HfWTi2Si4 (Pmm2), at p = 9 GPa; DFT (r2SCAN); distance from Ti to its farthest first-shell neighbor: 3.002 Å; volume change: -5.216 %